DFT results

When LiBaI3 (Cmcm, #63) is calculated with DFT (r2SCAN), the cell volume is 742.2 Å³, the number of formula units Z is 4 and the volume per atom is 37.11 Å³. When NaLaPb2O6 (P4/mmm, #123) is calculated with DFT (r2SCAN), the cell volume (Z = 1) is 149.9 Å³. When LiCuGa2Se4 (I-42m, #121) is calculated with PET-OMat-S (machine-learned potential), the cell volume is 368.6 Å³ and the number of atoms in the cell is 16. We ran PET-OMat-S+D3(BJ) (machine-learned potential) on HfTiSnSe3S3 (Cm, #8) and found that its cell volume (18 atoms) is 403.7 Å³. When Ba2PtIrO6 (P-3m1) is calculated with DFT (PBEsol), the cell volume (10 atoms) is 149.3 Å³ and the volume per atom is 14.93 Å³. We ran DFT (PBE) on Hf2NbTiO8 (P-42m, #111) and found that its cell volume (12 atoms) is 130.3 Å³. When SnTeSe (Pmn21) is calculated with DFT (PBEsol), the cell volume is 180.0 Å³ and the number of atoms in the cell is 6. When B2 ScAl is calculated with vdW-DF2, the cell volume (2 atoms) is 39.52 Å³.